{"formula": "cubic Rb2InMoF6", "sg": "Fm-3m", "xc": "r2SCAN+U", "Neel temperature [K]": 1.2, "mean field temperature [K]": 1.6, "Curie Weiss temperature [K]": -2.7, "magnon bandwidth [meV]": 0.37}
{"formula": "monoclinic Sr3ZnRu2O9", "sg": "P2_1/c", "xc": "r²SCAN", "Neel temperature [K]": 183, "mean field temperature [K]": 341, "Curie Weiss temperature [K]": -498, "magnon bandwidth [meV]": 58, "fastest magnon speed [km/s]": 28}
{"formula": "BiCo3O8", "sg": "C2/m", "xc": "r2SCAN+U", "Neel temperature [K]": 11, "mean field temperature [K]": 18, "Curie Weiss temperature [K]": -16, "magnon bandwidth [meV]": 10, "fastest magnon speed [km/s]": 5.8, "slowest magnon speed [km/s]": 0.96}
{"formula": "tetragonal La3LuCu2O8", "sg": "P4mm", "xc": "r²SCAN", "Neel temperature [K]": 147, "mean field temperature [K]": 352, "Curie Weiss temperature [K]": -321, "magnon bandwidth [meV]": 498, "fastest magnon speed [km/s]": 130}
{"formula": "monoclinic C8H16CuF6N4O4V", "sg": "P2/c", "xc": "r2SCAN+rVV10", "Neel temperature [K]": 8.5, "mean field temperature [K]": 15, "Curie Weiss temperature [K]": -10, "magnon bandwidth [meV]": 9.0, "fastest magnon speed [km/s]": 1.6, "slowest magnon speed [km/s]": 0.81}
{"formula": "triclinic CaVP2O7", "sg": "P-1", "xc": "r2SCAN+U", "Neel temperature [K]": 4.4, "mean field temperature [K]": 38, "Curie Weiss temperature [K]": -32, "magnon bandwidth [meV]": 3.8, "fastest magnon speed [km/s]": 1.3, "slowest magnon speed [km/s]": 0.78}
{"formula": "monoclinic RaCoF4", "sg": "P2_1", "xc": "r2SCAN+U", "Neel temperature [K]": 35, "mean field temperature [K]": 85, "Curie Weiss temperature [K]": -88}
{"formula": "monoclinic BaLa2IrO6(O2)", "sg": "P2/m", "xc": "r²SCAN", "Neel temperature [K]": 131, "mean field temperature [K]": 213, "Curie Weiss temperature [K]": -215, "magnon bandwidth [meV]": 40, "fastest magnon speed [km/s]": 21, "slowest magnon speed [km/s]": 9.4}
{"formula": "Ba2NiWO6", "sg": "Fm-3m", "xc": "r2SCAN+U", "Neel temperature [K]": 32, "mean field temperature [K]": 44, "Curie Weiss temperature [K]": -46, "magnon bandwidth [meV]": 12}